{"formula": "YScAl2N4", "sg": "C2/m", "xc": "DFT (PBEsol)", "E_form [eV per atom]": -1.52}
{"formula": "triclinic Zr6NS8O33F9", "sg": "P1", "xc": "r2SCAN meta-GGA", "E_form [eV per atom]": -2.26}